At the DFT-PBEsol level, MnFeCoPt in I-4m2 (remark: not the ground state) shows a net magnetization of 0.98 μ_B/atom. According to HSE06+D3, lead polonide (PbPo) in Fm-3m has a net magnetization of 0.00 μ_B/atom. According to DFT-PBEsol, CaAuZn2Sn in I4mm (in the CaAuZn2Ge lattice) (remark: without LO-TO splitting) has a maximum zone-center phonon frequency (no LO-TO splitting) of 222 cm⁻¹. At the r2SCAN+rVV10 with HSE06 band edges level, Fm-3m MgS(100) on Pmc21 AlGaN2(100) [wurtzite (11-20)] shows a valence band offset of the film with respect to the substrate of -0.01 eV and a conduction band offset of the film with respect to the substrate of -0.56 eV.